DFT results

Crystal & Symmetry & Method & Remark & Result \\
\hline
CsAg2AuTe2 & C2/m & r2SCAN+rVV10 & - & enthalpy of formation -0.43 eV per atom \\
TlBSe3 & Cc, monoclinic & DFT (r2SCAN) & signs depend on the cell's orientation & piezoelectric stress coefficient e11 0.57 C/m²; piezoelectric stress coefficient e12 -0.22 C/m²; piezoelectric stress coefficient e13 -0.31 C/m²; piezoelectric stress coefficient e15 0.08 C/m²; piezoelectric stress coefficient e24 0.01 C/m²; piezoelectric stress coefficient e26 -0.45 C/m² \\
YMn2Si & R3m, rhombohedral & DFT (r2SCAN) & - & Y-site Vzz -2.56 ×10²¹ V/m²; asymmetry parameter of the electric field gradient at Y 0.00; Si-site Vzz 0.73 ×10²¹ V/m²; asymmetry parameter of the electric field gradient at Si 0.00 \\
Sr3Al2SnSi & Imm2, orthorhombic & DFT (r2SCAN) & - & electronic density of states N(EF) with SO coupling 0.28 per eV per atom \\
Ag2Al & P2_1/m, monoclinic & DFT (r2SCAN) & - & plasma energy 6.57 eV; Fermi velocity vF (rms) 10.7 ×10⁵ m/s; ρλ 12.8 ×10⁻¹⁶ Ω m²; min. plasma freq. 6.35 eV; ωp,max 6.73 eV; resistivity × MFP along the best axis 12.1 ×10⁻¹⁶ Ω m² \\
Mg4CoCu3 & P4/mmm, tetragonal & DFT (r2SCAN) & - & volume 15.0 Å³ per atom \\
stannite copper zinc tin sulphide & - & an optimally tuned hybrid (PBE-based) & - & tuned percentage of short-range HF exchange 25.7 %; position variance ⟨r²⟩ − ⟨r⟩² of the tuning Wannier function 0.78 Å² \\
PtSbSe4 & C2/m, monoclinic & r2SCAN+rVV10 & - & interband contribution to ε2 at 3 eV 19; interband contribution to ε2 at 5 eV 9.3 \\